Formula  Space group  Functional  Distance to the convex hull [meV/atom]  Crystal binding energy relative to isolated atoms [eV per atom]  N(E_F) [per eV per atom]  Band value of the electronic specific heat coefficient [mJ/(mol K²)]  Volumetric mass density [g/cc]  Formation energy E_f calculated with spin–orbit coupling (SOC) [eV per atom]
tetragonal Ca₂NiPd₃Sb₄  No. 115  r²SCAN  72  3.80  0.46  10.8  7.12  -0.668